DFT results

At the r²SCAN level, Nb5Pt4Au (space group P4/mmm, #123) shows a Fermi-level DOS projected onto Nb 4d orbitals (per eV per Nb atom) of 0.74, a Fermi-level DOS projected onto Pt 5d orbitals (per eV per Pt atom) of 0.32 and a Fermi-level DOS projected onto Au 5d orbitals (per eV per Au atom) of 0.16. At the r²SCAN level, Pd6GaAs (space group P4/mmm, #123) shows a Fermi-level DOS projected onto Pd 4d orbitals (per eV per Pd atom) of 0.41, a Fermi-level DOS projected onto Ga 4s orbitals (per eV per Ga atom) of 0.077, a Fermi-level DOS projected onto Ga 4p orbitals (per eV per Ga atom) of 0.044, a Fermi-level DOS projected onto As 4s orbitals (per eV per As atom) of 0.004 and a Fermi-level DOS projected onto As 4p orbitals (per eV per As atom) of 0.17. According to r²SCAN, RuIr5B4 (space group C2/m, #12) has a Fermi-level DOS projected onto Ru 4d orbitals (per eV per Ru atom) of 0.42, a Fermi-level DOS projected onto Ir 5d orbitals (per eV per Ir atom) of 0.40 and a Fermi-level DOS projected onto B 2p orbitals (per eV per B atom) of 0.067. At the r²SCAN level, Ti4Nb4Mo (space group I4/mmm, #139) shows a Fermi-level DOS projected onto Ti 3d orbitals (per eV per Ti atom) of 1.44, a Fermi-level DOS projected onto Nb 4d orbitals (per eV per Nb atom) of 1.14 and a Fermi-level DOS projected onto Mo 4d orbitals (per eV per Mo atom) of 0.71. At the r²SCAN level, Y3Mg3Ir2Pt (space group P-62m, #189) shows a Fermi-level DOS projected onto Y 4d orbitals (per eV per Y atom) of 0.80, a Fermi-level DOS projected onto Ir 5d orbitals (per eV per Ir atom) of 0.36 and a Fermi-level DOS projected onto Pt 5d orbitals (per eV per Pt atom) of 0.12. According to r²SCAN, Ir3Pt (space group P4/mmm, #123) has a Fermi-level DOS projected onto Ir 5d orbitals (per eV per Ir atom) of 0.97 and a Fermi-level DOS projected onto Pt 5d orbitals (per eV per Pt atom) of 0.90. At the r²SCAN level, Sc6RhAl3 (space group P2_1/m, #11) shows a Fermi-level DOS projected onto Sc 3d orbitals (per eV per Sc atom) of 0.85, a Fermi-level DOS projected onto Rh 4d orbitals (per eV per Rh atom) of 0.32 and a Fermi-level DOS projected onto Al 3p orbitals (per eV per Al atom) of 0.24. At the r²SCAN level, ZrOsSi (space group Pnma, #62) shows a Fermi-level DOS projected onto Zr 4d orbitals (per eV per Zr atom) of 0.17, a Fermi-level DOS projected onto Os 5d orbitals (per eV per Os atom) of 0.15 and a Fermi-level DOS projected onto Si 3p orbitals (per eV per Si atom) of 0.048. At the r²SCAN level, MgMnCu4Ga2 (space group P4/mmm, #123) shows a Fermi-level DOS projected onto Mn 3d orbitals (per eV per Mn atom) of 0.39, a Fermi-level DOS projected onto Cu 3d orbitals (per eV per Cu atom) of 0.073, a Fermi-level DOS projected onto Ga 4s orbitals (per eV per Ga atom) of 0.050 and a Fermi-level DOS projected onto Ga 4p orbitals (per eV per Ga atom) of 0.35. At the r²SCAN level, Pd2ZnBi (space group P4/mmm, #123) shows a Fermi-level DOS projected onto Pd 4d orbitals (per eV per Pd atom) of 0.22, a Fermi-level DOS projected onto Zn 3d orbitals (per eV per Zn atom) of 0.009, a Fermi-level DOS projected onto Bi 6s orbitals (per eV per Bi atom) of 0.046 and a Fermi-level DOS projected onto Bi 6p orbitals (per eV per Bi atom) of 0.49. At the r²SCAN level, Ca2Pt7InP3 (space group I-4m2, #119) shows a Fermi-level DOS projected onto Ca 3d orbitals (per eV per Ca atom) of 0.15, a Fermi-level DOS projected onto Pt 5d orbitals (per eV per Pt atom) of 0.31, a Fermi-level DOS projected onto In 5s orbitals (per eV per In atom) of 0.047, a Fermi-level DOS projected onto In 5p orbitals (per eV per In atom) of 0.13 and a Fermi-level DOS projected onto P 3p orbitals (per eV per P atom) of 0.30. At the r²SCAN level, Mg2Pd3Al2 (space group R-3m, #166) shows a Fermi-level DOS projected onto Pd 4d orbitals (per eV per Pd atom) of 0.12 and a Fermi-level DOS projected onto Al 3p orbitals (per eV per Al atom) of 0.42. At the r²SCAN level, Ti4ZnSn (space group C2/m, #12) shows a Fermi-level DOS projected onto Ti 3d orbitals (per eV per Ti atom) of 0.66, a Fermi-level DOS projected onto Zn 3d orbitals (per eV per Zn atom) of 0.010, a Fermi-level DOS projected onto Sn 5s orbitals (per eV per Sn atom) of 0.005 and a Fermi-level DOS projected onto Sn 5p orbitals (per eV per Sn atom) of 0.086. According to r2SCAN+rVV10, Tl2CeSnTe4 (space group P2/m) has a Fermi-level DOS projected onto Tl 6s orbitals (per eV per Tl atom) of 0.069, a Fermi-level DOS projected onto Tl 6p orbitals (per eV per Tl atom) of 0.076, a Fermi-level DOS projected onto Ce 5d orbitals (per eV per Ce atom) of 0.23, a Fermi-level DOS projected onto Ce 4f orbitals (per eV per Ce atom) of 4.73, a Fermi-level DOS projected onto Sn 5s orbitals (per eV per Sn atom) of 0.49 and a Fermi-level DOS projected onto Sn 5p orbitals (per eV per Sn atom) of 0.034. At the r²SCAN level, SrMgGaGe2 (space group I-4m2, #119) shows a Fermi-level DOS projected onto Sr 4d orbitals (per eV per Sr atom) of 0.27, a Fermi-level DOS projected onto Ga 4s orbitals (per eV per Ga atom) of 0.093, a Fermi-level DOS projected onto Ga 4p orbitals (per eV per Ga atom) of 0.24, a Fermi-level DOS projected onto Ge 4s orbitals (per eV per Ge atom) of 0.068 and a Fermi-level DOS projected onto Ge 4p orbitals (per eV per Ge atom) of 0.41. According to r²SCAN, SrPtGa3 (space group I4mm, #107) has a Fermi-level DOS projected onto Sr 4d orbitals (per eV per Sr atom) of 0.39, a Fermi-level DOS projected onto Pt 5d orbitals (per eV per Pt atom) of 0.26, a Fermi-level DOS projected onto Ga 4s orbitals (per eV per Ga atom) of 0.055 and a Fermi-level DOS projected onto Ga 4p orbitals (per eV per Ga atom) of 0.35. At the r²SCAN level, Zr6RuZn5 (space group Cmmm, #65) shows a Fermi-level DOS projected onto Zr 4d orbitals (per eV per Zr atom) of 0.33, a Fermi-level DOS projected onto Ru 4d orbitals (per eV per Ru atom) of 0.23 and a Fermi-level DOS projected onto Zn 3d orbitals (per eV per Zn atom) of 0.004. According to r²SCAN, CaAg5 (space group F-43m, #216) has a Fermi-level DOS projected onto Ca 3d orbitals (per eV per Ca atom) of 0.37 and a Fermi-level DOS projected onto Ag 4d orbitals (per eV per Ag atom) of 0.046. At the r²SCAN level, Ti4Zn5Al2 (space group P2/m, #10) shows a Fermi-level DOS projected onto Ti 3d orbitals (per eV per Ti atom) of 0.85, a Fermi-level DOS projected onto Zn 3d orbitals (per eV per Zn atom) of 0.012 and a Fermi-level DOS projected onto Al 3p orbitals (per eV per Al atom) of 0.15. According to r²SCAN, TaNi4Zn5 (space group P4/mmm, #123) has a Fermi-level DOS projected onto Ta 5d orbitals (per eV per Ta atom) of 0.84, a Fermi-level DOS projected onto Ni 3d orbitals (per eV per Ni atom) of 0.66 and a Fermi-level DOS projected onto Zn 3d orbitals (per eV per Zn atom) of 0.013. At the r²SCAN level, NiPd4Cu5 (space group P4/mmm) shows a Fermi-level DOS projected onto Ni 3d orbitals (per eV per Ni atom) of 1.99, a Fermi-level DOS projected onto Pd 4d orbitals (per eV per Pd atom) of 0.35 and a Fermi-level DOS projected onto Cu 3d orbitals (per eV per Cu atom) of 0.23. At the r²SCAN level, BaIr2Ge2 (space group I4/mmm, #139) shows a Fermi-level DOS projected onto Ba 5d orbitals (per eV per Ba atom) of 0.13, a Fermi-level DOS projected onto Ir 5d orbitals (per eV per Ir atom) of 0.20, a Fermi-level DOS projected onto Ge 4s orbitals (per eV per Ge atom) of 0.040 and a Fermi-level DOS projected onto Ge 4p orbitals (per eV per Ge atom) of 0.16. At the r²SCAN level, Hf4CN3 (space group Pm-3m) shows a Fermi-level DOS projected onto Hf 5d orbitals (per eV per Hf atom) of 0.40, a Fermi-level DOS projected onto C 2p orbitals (per eV per C atom) of 0.12 and a Fermi-level DOS projected onto N 2p orbitals (per eV per N atom) of 0.091. At the r²SCAN level, V8Mo (space group I4/mmm, #139) shows a Fermi-level DOS projected onto V 3d orbitals (per eV per V atom) of 1.22 and a Fermi-level DOS projected onto Mo 4d orbitals (per eV per Mo atom) of 0.51. According to r²SCAN, DyNi2Ge2 (space group I4/mmm) has a Fermi-level DOS projected onto Dy 5d orbitals (per eV per Dy atom) of 0.67, a Fermi-level DOS projected onto Ni 3d orbitals (per eV per Ni atom) of 0.77, a Fermi-level DOS projected onto Ge 4s orbitals (per eV per Ge atom) of 0.038 and a Fermi-level DOS projected onto Ge 4p orbitals (per eV per Ge atom) of 0.31. At the r²SCAN level, ScCo4Ge6 (space group I-42m) shows a Fermi-level DOS projected onto Sc 3d orbitals (per eV per Sc atom) of 0.58, a Fermi-level DOS projected onto Co 3d orbitals (per eV per Co atom) of 0.73, a Fermi-level DOS projected onto Ge 4s orbitals (per eV per Ge atom) of 0.027 and a Fermi-level DOS projected onto Ge 4p orbitals (per eV per Ge atom) of 0.21. According to r²SCAN, Ti3GeO (space group Cmcm, #63) has a Fermi-level DOS projected onto Ti 3d orbitals (per eV per Ti atom) of 0.69, a Fermi-level DOS projected onto Ge 4s orbitals (per eV per Ge atom) of 0.006, a Fermi-level DOS projected onto Ge 4p orbitals (per eV per Ge atom) of 0.079 and a Fermi-level DOS projected onto O 2p orbitals (per eV per O atom) of 0.055. According to r2SCAN+rVV10, BiPdTe (space group Pmn2_1, #31) has a Fermi-level DOS projected onto Bi 6s orbitals (per eV per Bi atom) of 0.082, a Fermi-level DOS projected onto Bi 6p orbitals (per eV per Bi atom) of 0.41, a Fermi-level DOS projected onto Pd 4d orbitals (per eV per Pd atom) of 0.40, a Fermi-level DOS projected onto Te 5s orbitals (per eV per Te atom) of 0.048 and a Fermi-level DOS projected onto Te 5p orbitals (per eV per Te atom) of 0.56. According to r²SCAN, IrPdIn2 (space group Fm-3m) has a Fermi-level DOS projected onto Ir 5d orbitals (per eV per Ir atom) of 0.78, a Fermi-level DOS projected onto Pd 4d orbitals (per eV per Pd atom) of 0.32, a Fermi-level DOS projected onto In 5s orbitals (per eV per In atom) of 0.047 and a Fermi-level DOS projected onto In 5p orbitals (per eV per In atom) of 0.27. At the r²SCAN level, LaY2Co2 (space group C2/c) shows a Fermi-level DOS projected onto La 5d orbitals (per eV per La atom) of 0.84, a Fermi-level DOS projected onto La 4f orbitals (per eV per La atom) of 0.094, a Fermi-level DOS projected onto Y 4d orbitals (per eV per Y atom) of 0.72 and a Fermi-level DOS projected onto Co 3d orbitals (per eV per Co atom) of 0.76. According to r²SCAN, YCr2Mn10 (space group Cmcm) has a Fermi-level DOS projected onto Y 4d orbitals (per eV per Y atom) of 0.60, a Fermi-level DOS projected onto Cr 3d orbitals (per eV per Cr atom) of 0.48 and a Fermi-level DOS projected onto Mn 3d orbitals (per eV per Mn atom) of 0.45. At the r²SCAN level, NiZr3S6 (space group R-3) shows a Fermi-level DOS projected onto Ni 3d orbitals (per eV per Ni atom) of 1.01, a Fermi-level DOS projected onto Zr 4d orbitals (per eV per Zr atom) of 0.54 and a Fermi-level DOS projected onto S 3p orbitals (per eV per S atom) of 0.090.